Calculated properties

[r2SCAN] NaTlO2 (R-3m, rhombohedral): conventional cell volume (hexagonal axes, Z = 3) = 161.2 Å³, volume per atom = 13.43 Å³
[r2SCAN] Ta2MoOs (Fm-3m, cubic): cell volume (Z = 4) = 259.4 Å³, volume per atom = 16.21 Å³
[r2SCAN+rVV10] NaCl-type SnSe: cell volume V = 215.1 Å³, number of atoms in the cell = 8
[r2SCAN] CaMg2FeH8 (P-3m1, trigonal): conventional cell volume (12 atoms) = 104.8 Å³, volume per atom = 8.730 Å³
[MACE-MPA-0 (machine-learned potential)] Pb3GeSn2 (Imm2, orthorhombic): unit cell volume (Z = 2) = 439.9 Å³
[MACE-MPA-0+D3(BJ) (machine-learned potential)] Ba3SrTa2O9 (P-3m1, trigonal): unit cell volume (Z = 1) = 236.0 Å³
[r2SCAN] Li7Mg6 (R-3m, rhombohedral): volume of the conventional unit cell (hexagonal axes) = 789.0 Å³, number of atoms in the cell = 39
[PBEsol] PbNbO3 (Pm-3m): volume of the conventional unit cell (5 atoms) = 65.58 Å³